Compound  Space group  System  Method  Remark  Result
CuAu-ordered Ga2AsP  P-4m2  electrons  HSE06+SOC  -  maximum power factor per unit relaxation time (PF/τ) for Seebeck magnitudes ≥ 100 μV/K at 300 K 16 ×10¹⁰ W/(m K² s); maximum power factor per unit relaxation time (PF/τ) for Seebeck magnitudes ≥ 100 μV/K at 600 K 65 ×10¹⁰ W/(m K² s)
La3NS3  Pnma, No. 62  p-type transport  HSE06+SOC  -  maximum PF/τ at 300 K 8.7 ×10¹⁰ W/(m K² s); maximum PF/τ at 600 K 12 ×10¹⁰ W/(m K² s); maximum PF/τ at 900 K 15 ×10¹⁰ W/(m K² s)
MgCd2Se3  Imm2  holes  r²SCAN+SOC  -  maximum power factor per unit relaxation time (PF/τ) for Seebeck magnitudes ≥ 100 μV/K at 300 K 8.5 ×10¹⁰ W/(m K² s)
Ba2ZnS3  Pnma, No. 62  p-type transport  r²SCAN+SOC  -  maximum PF/τ at 300 K 6.2 ×10¹⁰ W/(m K² s); maximum PF/τ at 600 K 11 ×10¹⁰ W/(m K² s); maximum PF/τ at 900 K 15 ×10¹⁰ W/(m K² s)
CaHI  P4/nmm  electrons  HSE06+SOC  -  maximum power factor per unit relaxation time (PF/τ) for Seebeck magnitudes ≥ 100 μV/K at 900 K 34 ×10¹⁰ W/(m K² s)
Ge3SeS2  P21/m, No. 11  p-type transport  r²SCAN+SOC  The undoped crystal's own electrons and holes change the coefficient by 10 μV/K or more up to 10¹⁸ per cm³ at 600 K and up to 10¹⁹ at 900 K, and the second set's often at heavier doping and lower temperature too. Those values, of which some even have their sign reversed, hang on the gap, and on giving electrons and holes the same relaxation time. r2SCAN usually makes a gap too narrow. HSE06 gives these bands a gap of 0.88 eV  maximum PF/τ at 300 K 4.8 ×10¹⁰ W/(m K² s); maximum PF/τ at 600 K 13 ×10¹⁰ W/(m K² s)
Mg4GeSi  P4/mmm, No. 123  p-type transport  HSE06+SOC  -  maximum PF/τ at 300 K 18 ×10¹⁰ W/(m K² s); maximum PF/τ at 600 K 51 ×10¹⁰ W/(m K² s); maximum PF/τ at 900 K 91 ×10¹⁰ W/(m K² s)
K3ZnH5  I4/mcm  holes  HSE06+SOC  -  maximum PF/τ at 300 K 8.1 ×10¹⁰ W/(m K² s); maximum PF/τ at 600 K 13 ×10¹⁰ W/(m K² s); maximum PF/τ at 900 K 14 ×10¹⁰ W/(m K² s)
gallium monoarsenide  P42/mnm, No. 136  p-type transport  HSE06+SOC  -  maximum power factor per unit relaxation time (PF/τ) for Seebeck magnitudes ≥ 100 μV/K at 300 K 4.3 ×10¹⁰ W/(m K² s); maximum power factor per unit relaxation time (PF/τ) for Seebeck magnitudes ≥ 100 μV/K at 600 K 14 ×10¹⁰ W/(m K² s); maximum power factor per unit relaxation time (PF/τ) for Seebeck magnitudes ≥ 100 μV/K at 900 K 37 ×10¹⁰ W/(m K² s)
PdTeI2  P-1, No. 2  p-type transport  r²SCAN+SOC  The undoped crystal's own electrons and holes change the coefficient by 10 μV/K or more up to 10¹⁸ per cm³ at 300 K, up to 10²⁰ at 600 K and up to 10²⁰ at 900 K, and the second set's often at heavier doping and lower temperature too. Those values, of which some even have their sign reversed, hang on the gap, and on giving electrons and holes the same relaxation time. r2SCAN usually makes a gap too narrow. HSE06 gives these bands a gap of 0.49 eV  maximum PF/τ at 300 K 9.7 ×10¹⁰ W/(m K² s); maximum PF/τ at 600 K 25 ×10¹⁰ W/(m K² s); maximum PF/τ at 900 K 37 ×10¹⁰ W/(m K² s)
RbNdTe2  R-3m  holes  r²SCAN+SOC  -  maximum PF/τ at 300 K 3.5 ×10¹⁰ W/(m K² s); maximum PF/τ at 600 K 9.4 ×10¹⁰ W/(m K² s); maximum PF/τ at 900 K 16 ×10¹⁰ W/(m K² s)
BaMgAsF  P4/nmm, No. 129  p-type transport  HSE06+SOC  -  maximum power factor per unit relaxation time (PF/τ) for Seebeck magnitudes ≥ 100 μV/K at 300 K 11 ×10¹⁰ W/(m K² s)
LaBiO4  I41/a, No. 88  p-type transport  HSE06+SOC  -  maximum PF/τ at 300 K 21 ×10¹⁰ W/(m K² s); maximum PF/τ at 600 K 22 ×10¹⁰ W/(m K² s); maximum PF/τ at 900 K 22 ×10¹⁰ W/(m K² s)
cubic perovskite CsYbF3  -  n-type carriers  HSE06+SOC  -  maximum PF/τ at 300 K 2.8 ×10¹⁰ W/(m K² s); maximum PF/τ at 600 K 7.6 ×10¹⁰ W/(m K² s); maximum PF/τ at 900 K 14 ×10¹⁰ W/(m K² s)
Zr(H2PO4)(PO4)·2H2O  P21  electrons  r²SCAN+SOC  The electrons are so heavy that they may hop rather than move in bands, which the calculation assumes  maximum PF/τ at 300 K 7.1 ×10¹⁰ W/(m K² s); maximum PF/τ at 600 K 13 ×10¹⁰ W/(m K² s); maximum PF/τ at 900 K 15 ×10¹⁰ W/(m K² s)
Sn5O6  P21/c, No. 14  n-type carriers  r²SCAN+SOC  -  maximum PF/τ at 300 K 7.9 ×10¹⁰ W/(m K² s); maximum PF/τ at 600 K 21 ×10¹⁰ W/(m K² s); maximum PF/τ at 900 K 36 ×10¹⁰ W/(m K² s)
MgHf2O5  Cmcm, No. 63  p-type transport  r²SCAN+SOC  -  maximum PF/τ at 300 K 14 ×10¹⁰ W/(m K² s); maximum PF/τ at 600 K 29 ×10¹⁰ W/(m K² s); maximum PF/τ at 900 K 38 ×10¹⁰ W/(m K² s)
SbSiTe3  R-3, No. 148  p-type transport  r²SCAN+SOC  The undoped crystal's own electrons and holes change the coefficient by 10 μV/K or more up to 10¹⁸ per cm³ at 600 K and up to 10¹⁹ at 900 K, and the second set's often at heavier doping and lower temperature too. Those values hang on the gap, and on giving electrons and holes the same relaxation time. r2SCAN usually makes a gap too narrow. HSE06 gives these bands a gap of 0.66 eV  maximum PF/τ at 300 K 7.1 ×10¹⁰ W/(m K² s); maximum PF/τ at 600 K 20 ×10¹⁰ W/(m K² s); maximum PF/τ at 900 K 35 ×10¹⁰ W/(m K² s)
Ga2SbP  I-42d, No. 122  p-type transport  r²SCAN+SOC  The undoped crystal's own electrons and holes change the coefficient by 10 μV/K or more up to 10¹⁸ per cm³ at 900 K, and the second set's often at heavier doping and lower temperature too. Those values hang on the gap, and on giving electrons and holes the same relaxation time. r2SCAN usually makes a gap too narrow. HSE06 gives these bands a gap of 1.53 eV  maximum power factor per unit relaxation time (PF/τ) for Seebeck magnitudes ≥ 100 μV/K at 300 K 6.0 ×10¹⁰ W/(m K² s); maximum power factor per unit relaxation time (PF/τ) for Seebeck magnitudes ≥ 100 μV/K at 600 K 25 ×10¹⁰ W/(m K² s)
BaHfV2O8  P-3m1  electrons  r²SCAN+SOC  -  maximum PF/τ at 300 K 8.1 ×10¹⁰ W/(m K² s); maximum PF/τ at 600 K 21 ×10¹⁰ W/(m K² s); maximum PF/τ at 900 K 30 ×10¹⁰ W/(m K² s)
Sr2MgBiP  Cmc21  electrons  r²SCAN+SOC  The undoped crystal's own electrons and holes change the coefficient by 10 μV/K or more up to 10¹⁸ per cm³ at 900 K, and the second set's often at heavier doping and lower temperature too. Those values hang on the gap, and on giving electrons and holes the same relaxation time. r2SCAN usually makes a gap too narrow. HSE06 gives these bands a gap of 0.95 eV  maximum PF/τ at 300 K 3.7 ×10¹⁰ W/(m K² s); maximum PF/τ at 600 K 12 ×10¹⁰ W/(m K² s); maximum PF/τ at 900 K 22 ×10¹⁰ W/(m K² s)
C4H7ClN2Na2O4S  Imma, No. 74  n-type carriers  r²SCAN+SOC  -  maximum PF/τ at 300 K 7.2 ×10¹⁰ W/(m K² s); maximum PF/τ at 600 K 12 ×10¹⁰ W/(m K² s); maximum PF/τ at 900 K 14 ×10¹⁰ W/(m K² s)
SrBe3O4  P-62c, No. 190  n-type carriers  r²SCAN+SOC  -  maximum PF/τ at 300 K 2.9 ×10¹⁰ W/(m K² s); maximum PF/τ at 600 K 8.0 ×10¹⁰ W/(m K² s); maximum PF/τ at 900 K 15 ×10¹⁰ W/(m K² s)
Ba2MgGa2P4  C2/m, No. 12  n-type carriers  r²SCAN+SOC  The undoped crystal's own electrons and holes change the coefficient by 10 μV/K or more up to 10¹⁸ per cm³ at 600 K and up to 10¹⁹ at 900 K, and the second set's often at heavier doping and lower temperature too. Those values hang on the gap, and on giving electrons and holes the same relaxation time. r2SCAN usually makes a gap too narrow. HSE06 gives these bands a gap of 0.91 eV  maximum PF/τ at 300 K 19 ×10¹⁰ W/(m K² s); maximum PF/τ at 600 K 35 ×10¹⁰ W/(m K² s); maximum PF/τ at 900 K 44 ×10¹⁰ W/(m K² s)
Tl2HgSiSe4  I-42m  holes  r²SCAN+SOC  The undoped crystal's own electrons and holes change the coefficient by 10 μV/K or more up to 10¹⁸ per cm³ at 900 K, and the second set's often at heavier doping and lower temperature too. Those values hang on the gap, and on giving electrons and holes the same relaxation time. r2SCAN usually makes a gap too narrow. HSE06 gives these bands a gap of 1.10 eV  maximum PF/τ at 300 K 5.5 ×10¹⁰ W/(m K² s); maximum PF/τ at 600 K 12 ×10¹⁰ W/(m K² s); maximum PF/τ at 900 K 20 ×10¹⁰ W/(m K² s)
AgHg2BS4  Pmn21, No. 31  p-type transport  r²SCAN+SOC  The undoped crystal's own electrons and holes change the coefficient by 10 μV/K or more up to 10¹⁸ per cm³ at 900 K, and the second set's often at heavier doping and lower temperature too. Those values hang on the gap, and on giving electrons and holes the same relaxation time. r2SCAN usually makes a gap too narrow. HSE06 gives these bands a gap of 1.63 eV  maximum PF/τ at 300 K 9.4 ×10¹⁰ W/(m K² s); maximum PF/τ at 600 K 22 ×10¹⁰ W/(m K² s); maximum PF/τ at 900 K 31 ×10¹⁰ W/(m K² s)
La3PtGa5O14  P321  electrons  r²SCAN+SOC  The electrons are so heavy that they may hop rather than move in bands, which the calculation assumes  maximum PF/τ at 300 K 6.9 ×10¹⁰ W/(m K² s); maximum PF/τ at 600 K 11 ×10¹⁰ W/(m K² s); maximum PF/τ at 900 K 12 ×10¹⁰ W/(m K² s)
Nb2Ir2InSb  I-42d  holes  r²SCAN+SOC  The undoped crystal's own electrons and holes change the coefficient by 10 μV/K or more up to 10¹⁸ per cm³ at 600 K and up to 10¹⁹ at 900 K, and the second set's often at heavier doping and lower temperature too. Those values, of which some even have their sign reversed, hang on the gap, and on giving electrons and holes the same relaxation time. HSE06 gives these bands a gap of 1.00 eV  maximum PF/τ at 300 K 9.6 ×10¹⁰ W/(m K² s); maximum PF/τ at 600 K 25 ×10¹⁰ W/(m K² s); maximum PF/τ at 900 K 39 ×10¹⁰ W/(m K² s)
CaGe(PO4)2  C2/c, No. 15  p-type transport  HSE06+SOC  -  maximum power factor per unit relaxation time (PF/τ) for Seebeck magnitudes ≥ 100 μV/K at 300 K 8.2 ×10¹⁰ W/(m K² s)
ScSeS  P-1  electrons  r²SCAN+SOC  The undoped crystal's own electrons and holes change the coefficient by 10 μV/K or more up to 10¹⁸ per cm³ at 900 K, and the second set's often at heavier doping and lower temperature too. Those values hang on the gap, and on giving electrons and holes the same relaxation time. r2SCAN usually makes a gap too narrow. HSE06 gives these bands a gap of 1.94 eV  maximum PF/τ at 300 K 41 ×10¹⁰ W/(m K² s); maximum PF/τ at 600 K 64 ×10¹⁰ W/(m K² s); maximum PF/τ at 900 K 73 ×10¹⁰ W/(m K² s)
Li14P2O3N6  P-3, No. 147  n-type carriers  HSE06+SOC  -  maximum PF/τ at 300 K 14 ×10¹⁰ W/(m K² s); maximum PF/τ at 600 K 40 ×10¹⁰ W/(m K² s); maximum PF/τ at 900 K 59 ×10¹⁰ W/(m K² s)
TiRhAs  F-43m, No. 216  p-type transport  HSE06+SOC  -  maximum power factor per unit relaxation time (PF/τ) for Seebeck magnitudes ≥ 100 μV/K at 300 K 16 ×10¹⁰ W/(m K² s)